When NiMn4O8 in C2/m is calculated with r2SCAN+U, the B/G is 1.60, the vl is 6.25 km s⁻¹, the transverse sound velocity is 3.65 km s⁻¹, the average speed of sound is 4.05 km s⁻¹, the Debye temperature is 538 K and the lower limit of lattice thermal conductivity is 1.5 W/m-K.
We ran r²SCAN on bcc Hg (remark: metallic, and in good metals electrons carry most of the heat) and found that its B/G is 5.77, its vl is 1.37 km s⁻¹, its transverse sound velocity is 0.51 km s⁻¹, its average speed of sound is 0.58 km s⁻¹, its Debye temperature is 58 K and its lower limit of lattice thermal conductivity is 0.15 W/m-K. In experiments on Hg (solid, R-3m), the longitudinal speed of sound is 1.7 km/s (solid, probably near melting point) and the Debye temperature is 97 K (calorimetric).
When Fe2CoB2 in Immm is calculated with r²SCAN (remark: metallic, and in good metals electrons carry most of the heat), the B/G is 1.95, the vl is 7.44 km s⁻¹, the transverse sound velocity is 4.10 km s⁻¹, the average speed of sound is 4.57 km s⁻¹, the Debye temperature is 662 K and the lower limit of lattice thermal conductivity is 2.1 W/m-K.
When Zr3PdPt2In3 in P-62m is calculated with r²SCAN (remark: metallic, and in good metals electrons carry most of the heat), the B/G is 2.33, the vl is 4.68 km s⁻¹, the transverse sound velocity is 2.44 km s⁻¹, the average speed of sound is 2.73 km s⁻¹, the Debye temperature is 303 K and the lower limit of lattice thermal conductivity is 0.74 W/m-K.
We ran r²SCAN on Mg5In6Ga in Immm (remark: metallic, and in good metals electrons carry most of the heat) and found that its B/G is 2.76, its vl is 3.62 km s⁻¹, its transverse sound velocity is 1.79 km s⁻¹, its average speed of sound is 2.01 km s⁻¹, its Debye temperature is 212 K and its lower limit of lattice thermal conductivity is 0.50 W/m-K.
When CsBe2H5 in P4_132 is calculated with r²SCAN, the B/G is 1.33, the vl is 4.33 km s⁻¹, the transverse sound velocity is 2.65 km s⁻¹, the average speed of sound is 2.93 km s⁻¹, the Debye temperature is 376 K and the lower limit of lattice thermal conductivity is 0.99 W/m-K.
We ran r2SCAN+rVV10 on Sr2Se3 in C2/c and found that its B/G is 2.02, its vl is 3.80 km s⁻¹, its transverse sound velocity is 2.07 km s⁻¹, its average speed of sound is 2.31 km s⁻¹, its Debye temperature is 226 K and its lower limit of lattice thermal conductivity is 0.48 W/m-K.
When C8H10Cl2O2Ru in P-1 is calculated with r2SCAN+rVV10, the B/G is 1.67, the vl is 3.60 km s⁻¹, the transverse sound velocity is 2.08 km s⁻¹, the average speed of sound is 2.31 km s⁻¹, the Debye temperature is 320 K and the lower limit of lattice thermal conductivity is 0.93 W/m-K.
When PdP2 in Pa-3 is calculated with r²SCAN, the B/G is 1.54, the vl is 6.93 km s⁻¹, the transverse sound velocity is 4.09 km s⁻¹, the average speed of sound is 4.53 km s⁻¹, the Debye temperature is 538 K and the lower limit of lattice thermal conductivity is 1.3 W/m-K.
We ran r²SCAN on ordered Hf0.75Ti0.25P in P3m1 (remark: metallic, and in good metals electrons carry most of the heat) and found that its B/G is 1.61, its vl is 5.67 km s⁻¹, its transverse sound velocity is 3.30 km s⁻¹, its average speed of sound is 3.66 km s⁻¹, its Debye temperature is 421 K and its lower limit of lattice thermal conductivity is 1.0 W/m-K.
We ran r²SCAN on PdPt3Sb8 in R-3 (remark: metallic, and in good metals electrons carry most of the heat) and found that its B/G is 1.85, its vl is 4.37 km s⁻¹, its transverse sound velocity is 2.45 km s⁻¹, its average speed of sound is 2.72 km s⁻¹, its Debye temperature is 285 K and its lower limit of lattice thermal conductivity is 0.64 W/m-K.
We ran r²SCAN on CrRh2Ir in P4/mmm (remark: metallic, and in good metals electrons carry most of the heat) and found that its B/G is 1.54, its vl is 5.89 km s⁻¹, its transverse sound velocity is 3.48 km s⁻¹, its average speed of sound is 3.85 km s⁻¹, its Debye temperature is 480 K and its lower limit of lattice thermal conductivity is 1.3 W/m-K.
We ran r²SCAN on ScNi4Cu2 in I4/mmm (remark: metallic, and in good metals electrons carry most of the heat) and found that its B/G is 3.09, its vl is 5.53 km s⁻¹, its transverse sound velocity is 2.63 km s⁻¹, its average speed of sound is 2.96 km s⁻¹, its Debye temperature is 383 K and its lower limit of lattice thermal conductivity is 1.1 W/m-K.
We ran r²SCAN on HfZrTiNi2Pd2As4 in Pm (remark: metallic, and in good metals electrons carry most of the heat) and found that its B/G is 2.16, its vl is 5.14 km s⁻¹, its transverse sound velocity is 2.75 km s⁻¹, its average speed of sound is 3.07 km s⁻¹, its Debye temperature is 359 K and its lower limit of lattice thermal conductivity is 0.91 W/m-K.
We ran r²SCAN on CaPtZnGa2 in Imm2 (remark: metallic, and in good metals electrons carry most of the heat) and found that its B/G is 3.22, its vl is 3.87 km s⁻¹, its transverse sound velocity is 1.81 km s⁻¹, its average speed of sound is 2.04 km s⁻¹, its Debye temperature is 228 K and its lower limit of lattice thermal conductivity is 0.59 W/m-K.
We ran r²SCAN on Nb2Co2InBi in I-42d and found that its B/G is 2.19, its vl is 5.10 km s⁻¹, its transverse sound velocity is 2.72 km s⁻¹, its average speed of sound is 3.03 km s⁻¹, its Debye temperature is 345 K and its lower limit of lattice thermal conductivity is 0.86 W/m-K.